First-principles data

Rb3AuI4 (Cmmm) / DFT-PBEsol / transverse sound velocity v_t of the polycrystalline aggregate 0.851 km/s / elastic Debye temperature θ_D 78.34 K
VRb2Cl2Br4 (I4/mmm, no. 139), spins parallel / sX-LDA / maximum atom-resolved spin moment 1.294 Bohr magnetons